DFT results

At the r2SCAN+rVV10 level, orthorhombic In3TlAsP3 (Pmm2) shows a density of 5.61 g cm⁻³, a ΔE vs. competing phases of 51 meV atom⁻¹ and a cohesive energy per atom of 3.23 eV/atom. In the lab, Mg0.5Zn0.5O (alloy) shows a band gap of 4.5 eV (film, metastable solid solution). According to DFT (r2SCAN), tetragonal ordered Mg0.5Zn0.5O (P4/mmm) has a calculated VBM–CBM gap of 2.3 eV. In the lab, Cd0.5Th0.5AsO4 (alloy, zircon, I41/amd) shows a density of 6.287 g/cm³ (X-ray density from lattice constants). At the r2SCAN+rVV10 level, tetragonal CdThAs2O8 (I-4m2) shows a density of 6.30 g cm⁻³, a ΔE vs. competing phases of -3 meV atom⁻¹ and a cohesive energy per atom of 5.22 eV/atom. At the GFN1-xTB (tight binding) level, rhombohedral ordered Ge0.5Si0.5C (R3m) (+2.4% biaxial strain in the (0001) plane) shows a volume of 13 Å³ per atom.